Computed values

RbSr<sub>2</sub>NpO<sub>6</sub> (space group #14), 237Np Mössbauer effect by r2SCAN meta-GGA -> isomer shift against NpAl2 (Np) -83 mm/s, quadrupole coupling (Np) 51.14 mm/s, field gradient Vzz (Np) 26.1 ×10²¹ V/m², field gradient's asymmetry (Np) 0.85
Na<sub>2</sub>Cu<sub>2</sub>NpSe<sub>4</sub> (space group #12), 237Np Mössbauer effect by r2SCAN meta-GGA -> isomer shift against NpAl2 (Np) 4 mm/s
La<sub>3</sub>NpP<sub>2</sub>N<sub>8</sub> (space group #164), 237Np Mössbauer effect by r2SCAN meta-GGA -> isomer shift against NpAl2 (Np) -36 mm/s
Li<sub>2</sub>AgNpS<sub>4</sub> (space group #10), 237Np Mössbauer effect by r2SCAN meta-GGA -> isomer shift against NpAl2 (Np) -11 mm/s
KLiNp2Br8 (space group P-1), 237Np Mössbauer spectrum by r2SCAN meta-GGA -> isomer shift against NpAl2 (Np) 30 mm/s
Rb<sub>2</sub>Li<sub>2</sub>NpTe<sub>4</sub> (space group #12), 237Np Mössbauer effect by r2SCAN+rVV10 -> isomer shift against NpAl2 (Np) 5 mm/s